Simulation summary

Within r2SCAN+rVV10, Y₆ZnTe₂ (space group Pnma) is found to have a DOS at E_F of 0.57 per eV per atom. Ca2In (space group P-62m) was studied in r2SCAN+SOC, where its ΔE_f equals -0.46 eV per atom. Ag₄Zn₂Al (space group Cmmm) was studied in r²SCAN, where its modulus of rigidity equals 30.1 GPa, its elastic modulus equals 81.7 GPa, its Poisson's ratio σ equals 0.36, its volumetric mass density equals 8.24 g/cm³, its bulk modulus (K) equals 94.1 GPa and its universal anisotropy factor A_U equals 1.8. Sr3Ca2(PO4)3F (space group P1) was studied in r²SCAN, where its E above hull equals 4 meV per atom, its E_coh equals 5.86 eV per atom and its volumetric mass density equals 3.80 g/cm³. Within HSE06, an Y–vacancy defect pair (Y(Ca)–V(F)) in alpha-CaF₂ is found to have an E_bind (positive if bound) for Y(Ca) (q = +1) + V(F) (q = +1) → (Y(Ca)-V(F)) (q = +2) of -0.62 eV, an E_bind (positive if bound) for Y(Ca) (q = +1) + V(F) (q = 0) → (Y(Ca)-V(F)) (q = +1) of 0.05 eV, an E_bind (positive if bound) for Y(Ca) (q = +1) + V(F) (q = -1) → (Y(Ca)-V(F)) (q = 0) of 0.94 eV and an E_bind (positive if bound) for Y(Ca) (q = 0) + V(F) (q = -1) → (Y(Ca)-V(F)) (q = -1) of 0.68 eV. Within r2SCAN+U, BiNiO(AsO₄) (space group P1̄) is found to have a volumetric mass density of 6.71 g/cm³ and a decomposition energy ΔE_d (compound minus competing phases) of -12 meV per atom. Within r2SCAN with HSE06 band edges, Co replacing Zn in ZnSeO₃ (space group Pnma) is found to have a number of unpaired spins in charge state +2 of 1, a number of unpaired spins in charge state 0 of 3 and a number of unpaired spins in charge state -1 of 2. ZrNiPd (space group C2/m) was studied in r²SCAN, where its real dielectric function ε_1(633 nm) equals 8.6 and its Im(ε) at 633 nm equals 13.